Simulation summary

compound & space group & case & theory & result \\
\hline
AcHgO6I & P312 & +3% biaxial strain in the (0001) plane, other dimensions held & r²SCAN & average distance from each atom to its closest neighbor 2.040 Å; shortest bond length from Hg to its first coordination sphere 2.407 Å; longest Hg bond length in the first coordination shell 2.407 Å \\
Cu$_{3}$SbTe$_{4}$ & I-42m & (001) plane strained biaxially by +3%, remaining dimensions unchanged & r²SCAN & average distance from each atom to its closest neighbor 2.650 Å; shortest bond length from Sb to its first coordination sphere 2.889 Å; longest Sb bond length in the first coordination shell 2.889 Å \\
hexagonal Ta3ReS8 & P-6m2, #187 & (0001) biaxial strain, ε∥ = +4.5%, ε⊥ = 0 & r²SCAN+D3(BJ) & average distance from each atom to its closest neighbor 2.486 Å; shortest bond length from Ta to its first coordination sphere 2.498 Å; longest Ta bond length in the first coordination shell 2.508 Å \\
PtCo$_{3}$Ni & R3m & +1.5% [010] uniaxial strain, lateral dimensions fixed & GGA-PBEsol & average distance from each atom to its closest neighbor 2.463 Å; shortest bond length from Ni to its first coordination sphere 2.438 Å; longest Ni bond length in the first coordination shell 2.660 Å \\